DFT results

[r2SCAN with spin–orbit coupling] RbPt2Se3 (space group R-3m), holes (remark: The undoped crystal's own electrons and holes change the coefficient by 10 μV/K or more up to 10¹⁹ per cm³ at 900 K, and the second set's often at heavier doping and lower temperature too. Those values, of which some even have their sign reversed, hang on the gap, and on giving electrons and holes the same relaxation time. r2SCAN usually makes a gap too narrow. HSE06 gives these bands a gap of 1.53 eV): S at carrier concentration 1e+18 cm⁻³ and T = 900 K = -71 μV K⁻¹, S at carrier concentration 1e+19 cm⁻³ and T = 900 K = 533 μV K⁻¹, S at carrier concentration 1e+20 cm⁻³ and T = 900 K = 364 μV K⁻¹, S at carrier concentration 1e+21 cm⁻³ and T = 900 K = 174 μV K⁻¹
[r2SCAN+rVV10 with HSE06 band edges] BiAgP₂S₆ (space group No. 2), As incorporated on the S sublattice, 2i, frac. coords. 0.32 0.3 0.03, growth conditions minimizing the defect's E_form: energy of defect formation with the Fermi level at the gap centre = 0.77 eV
[r²SCAN] monoclinic WMgO₄, (001) plane strained biaxially by +0.8% (remark: without LO-TO splitting): maximum zone-center phonon frequency (no LO-TO splitting) = 914 cm⁻¹; vs lab value: unstrained WMgO4 (wolframite, P2/c): highest zone-centre phonon 916.8 cm⁻¹ (highest Raman-active mode (Ag); infrared modes not listed, Raman spectroscopy)
[HSE06] BiMnCuSe₃ (100) (space group No. 11), film thickness 15.1 Å (remark: not the ground state): average distance from each atom to its closest neighbor = 2.578 Å, film thickness (nucleus to nucleus) = 14.91 Å, min. internuclear distance = 2.435 Å
[r2SCAN+U+rVV10] K3AgCo2Br8 (space group P-3m1): net spin moment = 0.0 μB per atom
[PET-OMAD-S (machine-learned potential)] PbSi₃C₃Sn (space group No. 6) (remark: doubtful: it relaxed to a cell whose proportions differ from the given one's by over 8%): volume per atom = 15 Å³ per atom
[r2SCAN+rVV10] Si₂CO₆ (space group No. 136): computed band gap = 5.6 eV
[HSE06] HgSn₂PbSe₄ (space group No. 74), Imma atomic arrangement with 62% mixed pairs (remark: doubtful): density of states within about 0.4 eV of the Fermi energy = 0.145 states/eV per atom